Computed values

Task: estimate the r2SCAN result for FeGeMnSc [No. 216].
Answer: unit-cell volume (16 atoms) 233.0 Å³

Task: estimate the HSE06 result for C$_{2}$GaNb$_{4}$P [No. 187].
Answer: unit-cell volume 111.1 Å³, number of atoms in the cell 8 and volume per atom 13.89 Å³

Task: estimate the LDA result for ordered Mg$_{0.4}$Cd$_{0.6}$Te [No. 166].
Answer: unit-cell volume (hexagonal axes, 30 atoms) 792.1 Å³

Q: What does r²SCAN+U give for orthorhombic LiO$_{5}$PV?
A: The unit-cell volume is 335.0 Å³ and the number of atoms in the cell is 32.